Calculated properties

At the r2SCAN+U shifted to the HSE06 gap level, NiTi3Sb2(PO4)6 [R3] shows a calculated onset energy in excess of the band gap E_g of 0.01 eV, an absorption threshold for vertical transitions at α = 10 μm⁻¹ of 2.03 eV and an ideal solar cell efficiency η (thickness L = 0.5 μm, direct absorption) of 10.5 %.

According to r2SCAN+rVV10 shifted to the HSE06 gap, ordered CdSn₀.₅Si₀.₅As₂ [I4̄] has a calculated onset energy in excess of the band gap E_g of 0.12 eV, an absorption threshold for vertical transitions at α = 10 μm⁻¹ of 2.07 eV, a 589 nm absorption coefficient due to k-conserving transitions of 11 per μm and an ideal solar cell efficiency η (thickness L = 0.5 μm, direct absorption) of 26.7 %.

According to r2SCAN+rVV10 shifted to the HSE06 gap, C₉H₉NO₃ [P1̄] has a calculated onset energy in excess of the band gap E_g of 0.05 eV, an absorption threshold for vertical transitions at α = 10 μm⁻¹ of 2.67 eV, a 589 nm absorption coefficient due to k-conserving transitions of 0.00 per μm and an ideal solar cell efficiency η (thickness L = 0.5 μm, direct absorption) of 11.0 %.

According to r2SCAN shifted to the HSE06 gap, AgSiP [R3m] has a calculated onset energy in excess of the band gap E_g of 0.35 eV, an absorption threshold for vertical transitions at α = 10 μm⁻¹ of 1.86 eV, a 589 nm absorption coefficient due to k-conserving transitions of 17 per μm and an ideal solar cell efficiency η (thickness L = 0.5 μm, direct absorption) of 21.4 %.

At the r2SCAN shifted to the HSE06 gap level, Na₃ScNp₂S₆ [C2/m] shows a calculated onset energy in excess of the band gap E_g of 0.34 eV, an absorption threshold for vertical transitions at α = 10 μm⁻¹ of 1.80 eV, a 589 nm absorption coefficient due to k-conserving transitions of 19 per μm and an ideal solar cell efficiency η (thickness L = 0.5 μm, direct absorption) of 22.0 %.

According to r2SCAN+rVV10 shifted to the HSE06 gap, Ba2Si2Te5 [Pna21] has a calculated onset energy in excess of the band gap E_g of 0.25 eV, an absorption threshold for vertical transitions at α = 10 μm⁻¹ of 2.37 eV, a 589 nm absorption coefficient due to k-conserving transitions of 0.35 per μm and an ideal solar cell efficiency η (thickness L = 0.5 μm, direct absorption) of 17.4 %.

At the r2SCAN+rVV10 shifted to the HSE06 gap level, RaCaMgAs₂ [Cmc2₁] shows a calculated onset energy in excess of the band gap E_g of 0.48 eV, an absorption threshold for vertical transitions at α = 10 μm⁻¹ of 2.41 eV, a 589 nm absorption coefficient due to k-conserving transitions of 2.7 per μm and an ideal solar cell efficiency η (thickness L = 0.5 μm, direct absorption) of 21.0 %.

At the r2SCAN+U shifted to the HSE06 gap level, Bi₂NiScO₆ [Pc] shows a calculated onset energy in excess of the band gap E_g of 0.02 eV, an absorption threshold for vertical transitions at α = 10 μm⁻¹ of 1.13 eV, a 589 nm absorption coefficient due to k-conserving transitions of 19 per μm and an ideal solar cell efficiency η (thickness L = 0.5 μm, direct absorption) of 31.1 %.

At the r2SCAN shifted to the HSE06 gap level, NaIrF₆ [R3̄] shows a calculated onset energy in excess of the band gap E_g of 0.00 eV, an absorption threshold for vertical transitions at α = 10 μm⁻¹ of 2.04 eV and an ideal solar cell efficiency η (thickness L = 0.5 μm, direct absorption) of 8.0 %.

At the r2SCAN+U shifted to the HSE06 gap level, K₂CuMnCl₆ [I4/mmm] shows a calculated onset energy in excess of the band gap E_g of 0.28 eV, an absorption threshold for vertical transitions at α = 10 μm⁻¹ of 1.68 eV, a 589 nm absorption coefficient due to k-conserving transitions of 30 per μm and an ideal solar cell efficiency η (thickness L = 0.5 μm, direct absorption) of 23.7 %.

According to r2SCAN+rVV10 shifted to the HSE06 gap, C20H16ClNO [P-1] has a calculated onset energy in excess of the band gap E_g of 0.06 eV, an absorption threshold for vertical transitions at α = 10 μm⁻¹ of 4.08 eV, a 589 nm absorption coefficient due to k-conserving transitions of 0.00 per μm and an ideal solar cell efficiency η (thickness L = 0.5 μm, direct absorption) of 4.6 %.

At the r2SCAN+U shifted to the HSE06 gap level, SrAcMo₂O₈ [I4̄m2] shows a calculated onset energy in excess of the band gap E_g of 0.15 eV, an absorption threshold for vertical transitions at α = 10 μm⁻¹ of 1.40 eV, a 589 nm absorption coefficient due to k-conserving transitions of 0.00 per μm and an ideal solar cell efficiency η (thickness L = 0.5 μm, direct absorption) of 10.2 %.

At the r2SCAN shifted to the HSE06 gap level, Mg₂ZrS₄ [Cmcm] shows a calculated onset energy in excess of the band gap E_g of 0.30 eV, an absorption threshold for vertical transitions at α = 10 μm⁻¹ of 2.86 eV, a 589 nm absorption coefficient due to k-conserving transitions of 4.1 per μm and an ideal solar cell efficiency η (thickness L = 0.5 μm, direct absorption) of 23.6 %.

At the r2SCAN+rVV10 shifted to the HSE06 gap level, GaAl2SnSe6 [C2/c] shows a calculated onset energy in excess of the band gap E_g of 0.16 eV, an absorption threshold for vertical transitions at α = 10 μm⁻¹ of 0.69 eV, a 589 nm absorption coefficient due to k-conserving transitions of 8.1 per μm and an ideal solar cell efficiency η (thickness L = 0.5 μm, direct absorption) of 6.8 %.

According to r2SCAN+rVV10 shifted to the HSE06 gap, Cs₄Au₂BiSb [Amm2] has a calculated onset energy in excess of the band gap E_g of 0.22 eV, an absorption threshold for vertical transitions at α = 10 μm⁻¹ of 2.06 eV, a 589 nm absorption coefficient due to k-conserving transitions of 15 per μm and an ideal solar cell efficiency η (thickness L = 0.5 μm, direct absorption) of 22.7 %.

According to r2SCAN+rVV10 shifted to the HSE06 gap, CaPb2SnS4 [P2/m] has a calculated onset energy in excess of the band gap E_g of 0.24 eV, an absorption threshold for vertical transitions at α = 10 μm⁻¹ of 1.75 eV, a 589 nm absorption coefficient due to k-conserving transitions of 22 per μm and an ideal solar cell efficiency η (thickness L = 0.5 μm, direct absorption) of 9.7 %.

According to r2SCAN+rVV10 shifted to the HSE06 gap, Rb4US5 [I4/m] has a calculated onset energy in excess of the band gap E_g of 0.31 eV, an absorption threshold for vertical transitions at α = 10 μm⁻¹ of 2.44 eV, a 589 nm absorption coefficient due to k-conserving transitions of 0.00 per μm and an ideal solar cell efficiency η (thickness L = 0.5 μm, direct absorption) of 13.7 %.

At the r2SCAN+U+rVV10 shifted to the HSE06 gap level, Cr₂VI₆ [C2/m] shows a calculated onset energy in excess of the band gap E_g of 0.18 eV, an absorption threshold for vertical transitions at α = 10 μm⁻¹ of 2.04 eV, a 589 nm absorption coefficient due to k-conserving transitions of 9.3 per μm and an ideal solar cell efficiency η (thickness L = 0.5 μm, direct absorption) of 22.9 %.

At the r2SCAN+rVV10 shifted to the HSE06 gap level, UH₂Br [R3̄m] shows a calculated onset energy in excess of the band gap E_g of 0.00 eV, an absorption threshold for vertical transitions at α = 10 μm⁻¹ of 1.69 eV, a 589 nm absorption coefficient due to k-conserving transitions of 39 per μm and an ideal solar cell efficiency η (thickness L = 0.5 μm, direct absorption) of 29.5 %.

According to r2SCAN shifted to the HSE06 gap, Ag₅AuF₈ [I4̄] has a calculated onset energy in excess of the band gap E_g of 0.02 eV, an absorption threshold for vertical transitions at α = 10 μm⁻¹ of 1.88 eV, a 589 nm absorption coefficient due to k-conserving transitions of 1.5 per μm and an ideal solar cell efficiency η (thickness L = 0.5 μm, direct absorption) of 28.0 %.

According to r2SCAN shifted to the HSE06 gap, Ag₃P₂O₇ [Imma] has a calculated onset energy in excess of the band gap E_g of 0.00 eV, an absorption threshold for vertical transitions at α = 10 μm⁻¹ of 1.57 eV, a 589 nm absorption coefficient due to k-conserving transitions of 30 per μm and an ideal solar cell efficiency η (thickness L = 0.5 μm, direct absorption) of 32.9 %.

According to r2SCAN+rVV10 shifted to the HSE06 gap, Sr7SnP6 [Ibam] has a calculated onset energy in excess of the band gap E_g of 0.27 eV, an absorption threshold for vertical transitions at α = 10 μm⁻¹ of 2.55 eV, a 589 nm absorption coefficient due to k-conserving transitions of 2.5 per μm and an ideal solar cell efficiency η (thickness L = 0.5 μm, direct absorption) of 21.7 %.

According to r2SCAN+rVV10 shifted to the HSE06 gap, OsBr₂F₂ [Cmmm] has a calculated onset energy in excess of the band gap E_g of 0.05 eV, an absorption threshold for vertical transitions at α = 10 μm⁻¹ of 2.89 eV, a 589 nm absorption coefficient due to k-conserving transitions of 0.00 per μm and an ideal solar cell efficiency η (thickness L = 0.5 μm, direct absorption) of 11.8 %.

According to r2SCAN+rVV10 shifted to the HSE06 gap, NaYTeS [R3m] has a calculated onset energy in excess of the band gap E_g of 1.05 eV, an absorption threshold for vertical transitions at α = 10 μm⁻¹ of 2.99 eV, a 589 nm absorption coefficient due to k-conserving transitions of 0.00 per μm and an ideal solar cell efficiency η (thickness L = 0.5 μm, direct absorption) of 3.2 %.

According to r2SCAN+rVV10 shifted to the HSE06 gap, BiMnSe₂I [C2/m] has a calculated onset energy in excess of the band gap E_g of 0.34 eV, an absorption threshold for vertical transitions at α = 10 μm⁻¹ of 2.68 eV, a 589 nm absorption coefficient due to k-conserving transitions of 0.00 per μm and an ideal solar cell efficiency η (thickness L = 0.5 μm, direct absorption) of 12.6 %.

At the r2SCAN+rVV10 shifted to the HSE06 gap level, Cs₂NaBP₂ [C2/m] shows a calculated onset energy in excess of the band gap E_g of 0.21 eV, an absorption threshold for vertical transitions at α = 10 μm⁻¹ of 2.79 eV, a 589 nm absorption coefficient due to k-conserving transitions of 0.00 per μm and an ideal solar cell efficiency η (thickness L = 0.5 μm, direct absorption) of 8.8 %.

At the r2SCAN+rVV10 shifted to the HSE06 gap level, RbTlTe₅ [Cm] shows a calculated onset energy in excess of the band gap E_g of 0.47 eV, an absorption threshold for vertical transitions at α = 10 μm⁻¹ of 0.99 eV, a 589 nm absorption coefficient due to k-conserving transitions of 38 per μm and an ideal solar cell efficiency η (thickness L = 0.5 μm, direct absorption) of 8.2 %.

According to r2SCAN+U shifted to the HSE06 gap, MgMnFeO₄ [P4₁22] has a calculated onset energy in excess of the band gap E_g of 0.41 eV, an absorption threshold for vertical transitions at α = 10 μm⁻¹ of 3.45 eV, a 589 nm absorption coefficient due to k-conserving transitions of 0.00 per μm and an ideal solar cell efficiency η (thickness L = 0.5 μm, direct absorption) of 8.0 %.

At the r2SCAN shifted to the HSE06 gap level, AgCu2RuF8 [P-1] shows a calculated onset energy in excess of the band gap E_g of 0.00 eV, an absorption threshold for vertical transitions at α = 10 μm⁻¹ of 2.07 eV and an ideal solar cell efficiency η (thickness L = 0.5 μm, direct absorption) of 21.5 %.

At the r2SCAN shifted to the HSE06 gap level, YCuMo2O8 [P1] shows a calculated onset energy in excess of the band gap E_g of 0.27 eV, an absorption threshold for vertical transitions at α = 10 μm⁻¹ of 2.43 eV, a 589 nm absorption coefficient due to k-conserving transitions of 2.8 per μm and an ideal solar cell efficiency η (thickness L = 0.5 μm, direct absorption) of 18.8 %.

According to r2SCAN+rVV10 shifted to the HSE06 gap, YPoI [Pmmn] has a calculated onset energy in excess of the band gap E_g of 0.86 eV, an absorption threshold for vertical transitions at α = 10 μm⁻¹ of 2.60 eV, a 589 nm absorption coefficient due to k-conserving transitions of 0.049 per μm and an ideal solar cell efficiency η (thickness L = 0.5 μm, direct absorption) of 8.8 %.

According to r2SCAN shifted to the HSE06 gap, ordered Cs₀.₅Rb₀.₅ClF [I4mm] has a calculated onset energy in excess of the band gap E_g of 0.19 eV, an absorption threshold for vertical transitions at α = 10 μm⁻¹ of 4.94 eV, a 589 nm absorption coefficient due to k-conserving transitions of 0.00 per μm and an ideal solar cell efficiency η (thickness L = 0.5 μm, direct absorption) of 0.0 %.